First-principles data

| crystal | symmetry | system | functional | remark | electron-phonon interaction constant lambda | mean free path l<sub>e</sub> of conduction electrons at 300 K [nm] |
|---|---|---|---|---|---|---|
| LaYPtZn | Amm2 | - | r2SCAN | - | 0.663 | 2.787 |
| ScAuGe | P63mc | +1% uniaxial strain along [11-20] | PBEsol | doubtful | 0.239 | 43.87 |